Simulation summary

## 3R-molybdenum diselenide
DFT (LDA) results
cell volume (hexagonal axes, Z = 3): 175.0 Å³

## Si2CGe (space group Pmm2, no. 25)
PET-OMAD-S (machine-learned potential) results
cell volume: 61.64 Å³
number of formula units Z: 1
volume per atom: 15.41 Å³

## Sc3Al5O12 (space group Ia-3d)
DFT-r2SCAN results
cell volume (160 atoms): 1590 Å³

## Ti2NbMn3 intermetallic (space group P4/mmm, no. 123)
DFT-r2SCAN results
cell volume (Z = 1): 83.70 Å³
volume per atom: 13.95 Å³

## Zr3Pd2Cu intermetallic (space group Cmmm, no. 65)
EAM (force field) results
remark: doubtful: it relaxed to a cell whose proportions differ from the given one's by over 8%
cell volume (Z = 2): 223.7 Å³

## calcium-ferrite-type CaV2O4
DFT-r2SCAN results
cell volume (28 atoms): 294.0 Å³

## antimony selenide (Sb2Se3) (space group Pnma, no. 62)
PET-OMat-S+D3(BJ) (machine-learned potential) results
cell volume: 527.8 Å³
number of atoms in the cell: 20

## GdBrCl (space group R3m, no. 160)
r2SCAN+rVV10 results
cell volume (hexagonal axes): 250.6 Å³
number of formula units Z: 3